Calculated properties

[r²SCAN] Ta2Nb5 (R-3m): mean atomic volume = 18.0 A^3/atom
[r²SCAN] Si₃BN₅ (P6̄, hexagonal): mean atomic volume = 10.2 A^3/atom